DFT results

crystal, space group, functional, remark, result
zinc-blende BeS, #216, "r2SCAN, harmonic", -, "softest optical mode frequency at the Γ point (r2SCAN, negative for an unstable mode) 564 1/cm; ω_max(Γ) (r2SCAN, no LO-TO splitting) 564 1/cm; min. cell-doubling phonon freq. (r2SCAN, imaginary as negative) 170 1/cm; frequency of the most unstable phonon mode from r2SCAN (negative, or 0 if all modes are stable) 0 1/cm; maximum phonon energy ħω_max (r²SCAN) 674 1/cm; first moment of the normalized r2SCAN phonon density of states 406 1/cm"
cubic ScPd3 (110)/hexagonal CaTa4O11 (11-20) junction, -, r2SCAN+rVV10, this method failed a lab check: work of separation, ideal work of separation 1.75 J/m2